GaTe0.886Se0.114 in P63/mmc, random alloy; hybrid DFT (HSE06); calculated Eg^SOC: 0.92 eV; calculated smallest direct gap: 1.46 eV; calculated bowing parameter b of the energy gap: 0.02 eV
strontium hafnium tungsten nitride Sr8Hf7WN16 in C2/m, (13-1) face; DFT (r2SCAN); surface energy: 0.99 J/m²
parkerite-type Ni3Bi2S2; r2SCAN+rVV10, from the Fermi surface; average plasma frequency: 3.79 eV
Ca6Au5Sb in Immm; DFT (r2SCAN); Drude plasma frequency: 3.91 eV; rms band velocity at the Fermi level: 5.65 ×10⁵ m/s; ρλ: 19.8 ×10⁻¹⁶ Ω m²; smallest principal plasma frequency: 3.17 eV; largest intraband plasma frequency: 4.45 eV; resistivity–mean free path product along the best axis: 15.9 ×10⁻¹⁶ Ω m²
intermetallic Mn2OsGa in F-43m; OFR2; V/N: 12.8 Å3/atom
ZrMnPt2 in Pmmm; DFT-PBEsol (remark: not the ground state); calculated Eg: 0.00 eV
C3H7N2O4PS in P21/c; r2SCAN+rVV10 shifted to the HSE06 gap; n (λ = 589 nm, E at 39° to c): 1.51; index of refraction at 589 nm along a principal axis tilted 36° from a: 1.77; b-axis refractive index at 589 nm: 1.78
potassium calcium carbonate fluoride in P-6m2; DFT (r2SCAN); rms atomic displacement of potassium per Cartesian direction at 298 K: 0.121 angstrom; rms atomic displacement of calcium per Cartesian direction at 298 K: 0.091 angstrom; rms atomic displacement of carbon per Cartesian direction at 298 K: 0.093 angstrom; rms atomic displacement of oxygen per Cartesian direction at 298 K: 0.121 angstrom; rms atomic displacement of fluorine per Cartesian direction at 298 K: 0.150 angstrom
KCuMoCl6 in C2/c; r2SCAN+U+rVV10; ΔE_hull: 31 meV/atom; mass density: 2.88 g/cm³
C16H14CuIN2S3 in P-1; r2SCAN+rVV10; 2p orbital population per C atom (occupied states): 2.7; centroid of the occupied C 2p PDOS (E_VBM = 0): -6.22 eV; 3p orbital population per S atom (occupied states): 3.8; centroid of the occupied S 3p PDOS (E_VBM = 0): -4.23 eV; 5p orbital population per I atom (occupied states): 5.6; centroid of the occupied I 5p PDOS (E_VBM = 0): -2.20 eV
Zr2Pt2GaBi in I-42d; r2SCAN with spin–orbit coupling; SOC-induced valence-band spin splitting: 0.00 meV; valence-band spin-splitting coefficient α: 0.05 eV Å; SOC-induced conduction-band spin splitting: 61 meV; SOC-induced spin-splitting parameter α (conduction band): 0.53 eV Å
MnCo in Pmma; DFT-PBEsol (remark: without LO-TO splitting); maximum zone-center phonon frequency (no LO-TO splitting): 322 cm⁻¹